* K3LiCd2F9 (P-3m1, trigonal): HSE computed band gap in one spin channel 6.85 eV
* BaPd6O12 (C2/m, monoclinic): HSE computed band gap in one spin channel 2.10 eV